First-principles data

When VNbSc2O8 in Amm2 is calculated with HSE06+BSE, the binding energy of the lowest direct exciton is 1.329 eV, the energy of the lowest bright exciton is 3.706 eV and the refractive index at 589 nm with excitons is 2.151.

We ran HSE06+BSE on CaH4O2Cl2 in C2/m and found that its binding energy of the lowest direct exciton is 1.481 eV, its energy of the lowest bright exciton is 5.870 eV, its onset of strong absorption (10 per μm) is 5.764 eV, its reflectance at 589 nm is 6.256 % and its refractive index at 589 nm is 1.667.

We ran HSE06+BSE on orthorhombic SiS2 in Ibam and found that its binding energy of the lowest direct exciton is 1.157 eV and its refractive index at 589 nm with excitons is 2.183.

When BSF in R3m (on the lattice of BSeF) is calculated with HSE06+BSE, the binding energy of the lowest direct exciton is 0.782 eV and the refractive index at 589 nm with excitons is 2.216.

We ran HSE06+BSE on C2CdN2Se2 in C2/m (at 0.5 GPa) and found that its binding energy of the lowest direct exciton is 0.729 eV and its energy of the lowest bright exciton is 2.606 eV.

When LiCa2AgCl6 in R3 (at 2 GPa) is calculated with HSE06+BSE, the binding energy of the lowest direct exciton is 1.309 eV, the reflectance at 589 nm is 9.414 % and the refractive index at 589 nm is 1.885.

We ran HSE06+BSE on CdTa2O6 (cadmium metatantalate) in C2/m and found that its binding energy of the lowest direct exciton is 0.592 eV and its refractive index at 589 nm with excitons is 2.145.

We ran G0W0+BSE on Y2CaO4 in Cmcm and found that its binding energy of the lowest direct exciton is 0.588 eV and its refractive index at 589 nm with excitons is 1.948.

We ran HSE06+BSE on CBrN in Pmmn (+0.8% biaxial strain in the (010) plane) and found that its binding energy of the lowest direct exciton is 2.531 eV, its energy of the lowest bright exciton is 3.985 eV and its refractive index at 589 nm with excitons is 1.765.

When OCl2 in I4_1/amd (at 0.5 GPa) is calculated with HSE06+BSE, the binding energy of the lowest direct exciton is 2.543 eV and the energy of the lowest bright exciton is 2.242 eV.

When V2SrBa2O8 in R-3m is calculated with HSE06+BSE, the binding energy of the lowest direct exciton is 1.989 eV, the energy of the lowest bright exciton is 3.765 eV and the refractive index at 589 nm with excitons is 1.985.

We ran HSE06+BSE on a sheet of Cu2CrS4 in I-42m (1 layer) and found that its binding energy of the lowest direct exciton is 1.010 eV and its energy of the lowest bright exciton is 1.122 eV.

When BaB2GeO6 in R-3 (-1.5% uniaxial strain along [0001]) is calculated with HSE06+BSE, the binding energy of the lowest direct exciton is 0.982 eV and the refractive index at 589 nm with excitons is 1.859.

In the lab, BN (hBN, P63/mmc) shows an exciton binding energy of 149 meV, or 0.149 eV (single crystal, optical absorption and cathodoluminescence). In the lab, BN (zincblende, F-43m) shows a refractive index of 2.117 (visible range). We ran HSE06+BSE on BN (boron nitride) in P-6m2 and found that its binding energy of the lowest direct exciton is 0.684 eV, its energy of the lowest bright exciton is 5.118 eV and its refractive index at 589 nm with excitons is 2.180.

We ran HSE06+BSE on C2H6N10S2 in P-1 (+0.5% biaxial strain in the (001) plane) and found that its binding energy of the lowest direct exciton is 1.347 eV and its energy of the lowest bright exciton is 2.159 eV.

We ran HSE06+BSE on M'-yttrium tantalate (+2.4% shear strain between [100] and [010]) and found that its binding energy of the lowest direct exciton is 1.097 eV, its energy of the lowest bright exciton is 5.500 eV and its refractive index at 589 nm with excitons is 2.183.

Experimentally, SiO2 (phase not stated) has a refractive index of 1.55 (mean index). Experimentally, SiO2 (α-quartz, P3121) has an exciton binding energy of 0.6 eV (single crystal, approximate, absorption edge minus first exciton peak). When moganite (silica) is calculated with HSE06+BSE, the binding energy of the lowest direct exciton is 1.071 eV and the refractive index at 589 nm with excitons is 1.582.

When CsIF2 in P6_3/mmc is calculated with HSE06+BSE, the binding energy of the lowest direct exciton is 2.868 eV.

When PTaO4 in Cm is calculated with HSE06+BSE, the binding energy of the lowest direct exciton is 0.529 eV, the energy of the lowest bright exciton is 2.929 eV and the refractive index at 589 nm with excitons is 2.369.

When InB4N5 in Imm2 is calculated with HSE06+BSE, the binding energy of the lowest direct exciton is 0.376 eV, the energy of the lowest bright exciton is 3.064 eV, the reflectance at 589 nm is 15.77 % and the refractive index at 589 nm is 2.317.

When TaAuF6 in P4_2/mcm is calculated with G0W0+BSE, the binding energy of the lowest direct exciton is 2.509 eV and the refractive index at 589 nm with excitons is 1.628.

When K3H2Br in P-3m1 is calculated with HSE06+BSE, the binding energy of the lowest direct exciton is 1.153 eV, the energy of the lowest bright exciton is 3.682 eV and the refractive index at 589 nm with excitons is 1.926.

When LiN3 (lithium azide) in C2/m is calculated with HSE06+BSE, the binding energy of the lowest direct exciton is 2.645 eV.

When InB3N4 in P-43m (at 3 GPa) is calculated with HSE06+BSE, the binding energy of the lowest direct exciton is 0.275 eV and the refractive index at 589 nm with excitons is 2.375.

Experimentally, unstrained GeO2 (quartz, P3121) has a refractive index of 1.735. When α-quartz GeO2 in P3121 (-2% uniaxial strain along [0001]) is calculated with HSE06+BSE, the binding energy of the lowest direct exciton is 0.812 eV and the refractive index at 589 nm with excitons is 1.801.

When Mo2AgLuO8 in P-3m1 (at 20 GPa) is calculated with HSE06+BSE (remark: doubtful), the binding energy of the lowest direct exciton is 0.882 eV, the energy of the lowest bright exciton is 3.343 eV and the refractive index at 589 nm with excitons is 2.172.

We ran HSE06+BSE on BiCa2KO5 in Immm and found that its binding energy of the lowest direct exciton is 0.897 eV.

We ran G0W0+BSE on K2NiF4-type rubidium tetrafluorozincate and found that its binding energy of the lowest direct exciton is 2.277 eV, its energy of the lowest bright exciton is 8.343 eV and its refractive index at 589 nm with excitons is 1.452.

We ran HSE06+BSE on Cs2P2SO5 in Imm2 and found that its binding energy of the lowest direct exciton is 2.949 eV and its energy of the lowest bright exciton is 4.241 eV.

We ran G0W0+BSE on BPS4 (boron thiophosphate) in I222 and found that its binding energy of the lowest direct exciton is 0.758 eV and its refractive index at 589 nm with excitons is 2.233.

When Li2O (lithium oxide) in Fm-3m is calculated with HSE06+BSE (remark: doubtful: a label or description may not fit the structure that was computed), the binding energy of the lowest direct exciton is 0.846 eV.

We ran HSE06+BSE on TiAl2BaO6 in R-3 and found that its binding energy of the lowest direct exciton is 1.474 eV, its energy of the lowest bright exciton is 3.818 eV and its refractive index at 589 nm with excitons is 1.963.